Se2 Ti3 [I4/mmm] | r2SCAN+rVV10 | C11 201 GPa | C12 84.3 GPa | C13 15.9 GPa | C33 56.6 GPa | C44 21.9 GPa | C66 113 GPa
Cr5(PO4)4 [P-1] | r2SCAN+U | C45 1.3 GPa | C46 -6.4 GPa | C56 5.2 GPa
Al1 La2 Ni2 Zn3 [Cm] | r2SCAN meta-GGA | C46 -0.3 GPa
LaAu12 [I4/mmm] | r2SCAN meta-GGA | C11 177 GPa | C12 108 GPa | C13 115 GPa | C33 139 GPa | C44 24.6 GPa | C66 10.6 GPa